DFT results

compound & space group & functional & result \\
\hline
Co$_2$SrSi & P6$_3$/mmc & DFT-r2SCAN & mean Bader basin volume V$_{Bader}$ of Sr 21.1 Å³; mean Bader basin volume V$_{Bader}$ of Co 17.1 Å³; mean Bader basin volume V$_{Bader}$ of Si 22.4 Å³ \\
IrSr$_2$P & P2$_1$/m & r²SCAN+rVV10 & mean Bader basin volume V$_{Bader}$ of Sr 20.7 Å³; mean Bader basin volume V$_{Bader}$ of Ir 34.2 Å³; mean Bader basin volume V$_{Bader}$ of P 28.0 Å³ \\
HgPd$_5$P & P4/mmm & DFT-r2SCAN & mean Bader basin volume V$_{Bader}$ of Pd 15.9 Å³; mean Bader basin volume V$_{Bader}$ of Hg 17.7 Å³; mean Bader basin volume V$_{Bader}$ of P 12.2 Å³ \\
La3Cu2Sn4 & C2/m & DFT-r2SCAN & mean Bader basin volume V$_{Bader}$ of La 24.8 Å³; mean Bader basin volume V$_{Bader}$ of Cu 19.8 Å³; mean Bader basin volume V$_{Bader}$ of Sn 31.7 Å³ \\